Computed values

When HfTh2O6 (P2/c) is calculated with r2SCAN meta-GGA, the total spin moment per formula unit is 0.00 μB.
When WOTe7Cl5 (Pcca) is calculated with r2SCAN+rVV10, the magnetic moment is 0.00 μB per formula unit.